DFT results

We ran LDA (VWN) on VAlSe4 in P2/m and found that its total spin moment is 0.00 μB/formula unit.
We ran r2SCAN on Al2S3 in Pnma and found that its total magnetic moment is 0.00 μB per formula unit.
When Sn2Rb2O3 in Pnma is calculated with r²SCAN+rVV10, the magnetic moment per formula unit is 0.00 μB.
We ran r2SCAN on Sr2Nb2O5 in P-1 and found that its net magnetic moment is 0.00 μB/formula unit.